VRh5Ga4 in No. 65 by DFT-r2SCAN → net magnetization 0.013 T, P(EF) -2 %
HgPu2F7 in No. 2 by r²SCAN+U → net magnetization 0.54 T, P(EF) 100 %
Y12Ni6Ga in Im-3 by DFT-r2SCAN → net magnetization 0.045 T, P(EF) -5 %
Na3AmBr6 in R3 by r²SCAN+rVV10 → net magnetization 0.23 T
Ba2Sr3Mg4 in No. 164 by DFT-r2SCAN → net magnetization 0.024 T, P(EF) 14 %
TaV3Mn4 in Pmmm by DFT-r2SCAN → net magnetization 0.16 T, P(EF) 26 %
ordered YMg0.75Zn0.25 in No. 123 by DFT-r2SCAN → net magnetization 0.025 T, P(EF) 5 %
CoPt4 in No. 87 by DFT-r2SCAN → net magnetization 0.59 T, P(EF) -51 %
TiCr2Co9 in No. 160 by DFT-r2SCAN → net magnetization 0.45 T, P(EF) -69 %
U2Ru2Sn in No. 127 by DFT-r2SCAN → net magnetization 0.38 T, P(EF) 48 %
Zn2MnNpO6 in No. 148 by r²SCAN+U → net magnetization 0.58 T
Sc2IrAl3 in No. 194 by DFT-r2SCAN → net magnetization 0.031 T, P(EF) -13 %
MnCoAl2 in No. 123 by DFT-r2SCAN → net magnetization 0.47 T, P(EF) -48 %
InW4Se8 in F-43m by DFT-r2SCAN → net magnetization 0.042 T
Mn3S4 in No. 227 by DFT-r2SCAN → net magnetization 0.70 T, P(EF) 100 %
Cr2GeVSe6 in R3 by DFT-r2SCAN → net magnetization 0.43 T, P(EF) 44 %